HSE12 gives B19 TiPd (+2.4% biaxial strain in the (100) plane, other dimensions held) a lowest optical phonon frequency at Γ (imaginary shown as negative) of 72.96 cm⁻¹.